Computed values

derived from HSE06, and from the study of self-trapping (r²SCAN+rVV10, with the carrier's self-interaction removed), with any spin-orbit correction predicts that orthorhombic ZnMoTeO6 [P2_12_12] has a calculated bandgap with any SOC correction, minus the depth of the hole polaron level of 2.81 eV.
r²SCAN+rVV10 predicts that rhombohedral Cs3GaU3S8 [R-3m] has an average electron effective mass of 7.10 m_0.